Simulation summary

[r2SCAN] CrV3S6 (P-1): average volume per atom = 17 Å³ per atom
[r2SCAN] GeTe2 (Fdd2, no. 43), (110) surface: E_surf = 0.2 J m-2
[r2SCAN] Cr2GaC (P6_3/mmc, no. 194), 600 K (remark: metallic, and in good metals electrons carry most of the heat; the lattice part leaves out scattering by electrons, so may be too high): κ_lat = 6.3 W m⁻¹ K⁻¹, isotopically pure lattice thermal conductivity = 6.4 W m⁻¹ K⁻¹, polycrystalline lattice thermal conductivity (100 nm grain size) = 5.0 W m⁻¹ K⁻¹, lattice thermal diffusivity = 1.9 mm²/s, isochoric heat capacity Cv = 3.28 MJ/(m³ K), anharmonic phonon linewidth as a percentage of phonon frequency (weighted by heat capacity) = 1.8
[r2SCAN] TiVFe2 (Fm-3m, no. 225): imaginary dielectric function ε2 (interband only) at 0.5 eV = 42, imaginary dielectric function ε2 (interband only) at 0.75 eV = 37, imaginary dielectric function ε2 (interband only) at 1 eV = 30, imaginary dielectric function ε2 (interband only) at 1.25 eV = 27, imaginary dielectric function ε2 (interband only) at 1.5 eV = 26, imaginary dielectric function ε2 (interband only) at 2 eV = 19
[r2SCAN] Ta2MoIr (P4_2/mmc, no. 131): average volume per atom = 16 Å³ per atom
[PET-OMAD-S (machine-learned potential)] Pb2SnSe3 (C2/m, no. 12): heat of formation = -0.5 eV per atom
[HSE06] TlSr2LaS4 (P2/m, no. 10): calculated direct band gap = 1.93 eV, calculated band gap including spin-orbit coupling = 1.23 eV, calculated direct gap Eg,dir with spin-orbit coupling included = 1.92 eV
[r2SCAN] Ba2Zn3Al4Sn (P-4m2): ρλ product along the least favorable axis = 37.4 ×10⁻¹⁶ Ω m²
[HSE06] Ca11AlSb9 (Iba2, no. 45): calculated direct band gap = 1.48 eV, calculated band gap including spin-orbit coupling = 1.35 eV, calculated direct gap Eg,dir with spin-orbit coupling included = 1.43 eV
[PET-OMAD-S (machine-learned potential)] CdZnSeTe (R3m, no. 160), -0.8% biaxial strain parallel to (10-10): elastic strain energy = 0.935 meV/atom, avg. in-plane stress (+ = tension) = -0.653 GPa
[HSE06] Cu2MgO3 (Pmmn, no. 59): high-frequency dielectric constant ε∞ = 4.72, refraction index = 2.17, Δn = 0.452, optical reflectivity at photon energies below Eg = 0.137, αe = 7.90 Å³ per formula unit
[r²SCAN+rVV10] Tl2PbZrS4 (C2/c, no. 15): electron effective mass = 0.35 mₑ
[r2SCAN] AgMgPO4 (P-1): elastic shear modulus = 36.4 GPa, modulus of elasticity = 92.7 GPa, Poisson's ratio (μ) = 0.27, D_calc = 4.64 g/cc, bulk modulus of elasticity = 48.3 GPa, A^U = 2.8
[rVV10] HfSSe (P6_3mc, no. 186): frequency of the lowest Γ-point optical mode (negative values denote imaginary frequencies) = 17.61 1/cm
[r²SCAN+rVV10] Rb2Pm2PaSe6 (C2/m, no. 12): absolute local spin moment on Pa with SOC included and 4f moments omitted = 0.92 Bohr magnetons, total spin moment without the 4f contribution (with SOC) = 0.95 μB per formula unit
[r²SCAN + SOC] CsNaS (P4/nmm), holes: (S²σ/τ)_max at room temperature = 10 ×10¹⁰ W/(m K² s), (S²σ/τ)_max at T = 600 K = 27 ×10¹⁰ W/(m K² s), (S²σ/τ)_max at T = 900 K = 33 ×10¹⁰ W/(m K² s)
[r2SCAN] Sr3Zn2Ge4 (C2/m, no. 12): calculated VBM–CBM gap = 0.0 eV
[r²SCAN+rVV10] K3Pm2BiSe6 (C2/m): conduction-band effective mass at 6° from the normal to the (001) plane = 0.68 mₑ, electron effective mass along b = 0.91 mₑ, electron m* at 6° relative to the a axis = 0.93 mₑ
[r2SCAN] La6Ag2Zn (P-3m1, no. 164): Vzz at the Ag nucleus = 1.92 ×10²¹ V/m², η of the EFG at Ag = 0.00, Vzz at the Zn nucleus = 1.73 ×10²¹ V/m², η of the EFG at Zn = 0.00, modulus of the zinc nuclear quadrupole coupling e²Qq/h = 5.09 MHz, highest pure quadrupole resonance frequency of zinc = 1.53 MHz
[r2SCAN] GdSc(BO3)2 (R-3, no. 148): Vzz at the Gd nucleus = -10.2 ×10²¹ V/m², η of the EFG at Gd = 0.00, modulus of the gadolinium nuclear quadrupole coupling e²Qq/h = 313 MHz, highest pure quadrupole resonance frequency of gadolinium = 156 MHz, Vzz at the Sc nucleus = -1.56 ×10²¹ V/m², η of the EFG at Sc = 0.00
[r2SCAN] Nb2CoZn3 (P63/mmc): unscreened plasma frequency = 2.91 eV, root-mean-square Fermi velocity = 2.70 ×10⁵ m/s, electrical resistivity times electron MFP = 17.3 ×10⁻¹⁶ Ω m², ħω_p,min = 2.86 eV, maximum plasma frequency = 3.01 eV, ρλ along the most favorable axis = 17.1 ×10⁻¹⁶ Ω m²
[r2SCAN] UPtSn (F-43m, no. 216), Mössbauer signal from 119Sn nuclei: isomer shift (IS) at the Sn site relative to CaSnO3 or SnO2 = 1.78 mm/s, Sn quadrupole splitting = 0.00 mm/s, Vzz at the Sn nucleus = -0.041 ×10²¹ V/m², η of the EFG at Sn = 0.00
[PET-OMAD-S (machine-learned potential)] Al2GaBAs4 (Pmm2): bulk modulus = 77 GPa
[r2SCAN] Y2IrPd (Fm-3m, no. 225): first-neighbor distance r(Y–Ir) = 2.99 Å, first-neighbor distance r(Y–Pd) = 2.99 Å
[HSEsol] RhFe3 (Pmmn) (remark: doubtful: it relaxed to a cell whose proportions differ from the given one's by over 8%): density of states within about 0.2 eV of the Fermi energy = 0.492 states/eV per atom, near-EF spin polarization = -59.39 %, largest atomic spin magnetic moment = 3.345 Bohr magnetons
[r²SCAN + SOC] LiIrSn4 (I4/mcm, no. 140), conduction electrons (remark: The undoped crystal's own electrons and holes change the coefficient by 10 μV/K or more up to 10²¹ per cm³ at 300 K, up to 10²¹ at 600 K and up to 10²¹ at 900 K, and the second set's often at heavier doping and lower temperature too. Those values hang on the overlap, and on giving electrons and holes the same relaxation time. HSE06 gives these bands no gap): Seebeck coefficient at 600 K and a carrier concentration of 1e+18 cm⁻³ = -19 μV K⁻¹, Seebeck coefficient at 600 K and a carrier concentration of 1e+19 cm⁻³ = -19 μV K⁻¹, Seebeck coefficient at 600 K and a carrier concentration of 1e+20 cm⁻³ = -23 μV K⁻¹, Seebeck coefficient at 600 K and a carrier concentration of 1e+21 cm⁻³ = -37 μV K⁻¹
[r2SCAN] SrLaS2F (P4/nmm, no. 129): modulus of the lanthanum nuclear quadrupole coupling e²Qq/h = 47.1 MHz, highest pure quadrupole resonance frequency of lanthanum = 10.1 MHz, Vzz at the F nucleus = 0.30 ×10²¹ V/m², η of the EFG at F = 0.00
[r²SCAN+rVV10 shifted to the HSE06 gap] C2H3CuN4S (P2_1/c, no. 14): refractive index extrapolated to infinite wavelength = 1.99, high-frequency dielectric constant ε∞ = 3.95, index of refraction at 589 nm = 2.06, zero-frequency electronic birefringence Δn(0) = 0.234, optical birefringence at 589 nm = 0.256, reciprocal dispersive power = 18
[r²SCAN + SOC] Na3In(PO4)2 (C2/m, no. 12), hole carriers: (S²σ/τ)_max at room temperature = 7.1 ×10¹⁰ W/(m K² s), (S²σ/τ)_max at T = 600 K = 17 ×10¹⁰ W/(m K² s), (S²σ/τ)_max at T = 900 K = 21 ×10¹⁰ W/(m K² s)
[r2SCAN] Ti5CoSb3 (P6_3/mcm, no. 193) (remark: With all its spins parallel, the crystal lies 4.5 meV per spin above this order in r2SCAN, which is far less than in the model. So its spins don't follow the model, and none of these values can be relied on): avg. spin mag. moment per Co (own + induced) = 1.3 Bohr magnetons
[r²SCAN+rVV10] cubic BAs (F-43m, no. 216): D_calc = 5.23 g/cc, energy above the convex hull of competing phases = 7 meV/atom, cohesive energy (E_coh) = 4.80 eV per atom [lab value: density 5.22 g/cm³]
[r2SCAN] InF3 (Pnma): stiffness matrix element C11 = 54.4 GPa, stiffness matrix element C12 = -5.7 GPa, stiffness matrix element C13 = 20.2 GPa, stiffness matrix element C22 = 96.6 GPa, stiffness matrix element C23 = -17.8 GPa, stiffness matrix element C33 = 33.9 GPa